cubic Laves phase CaPd2; DFT (r2SCAN); ε″ (interband, 0.5 eV) 30; ε″ (interband, 0.75 eV) 40; ε″ (interband, 1 eV) 37; ε″ (interband, 1.25 eV) 36; ε″ (interband, 1.5 eV) 34; ε″ (interband, 2 eV) 14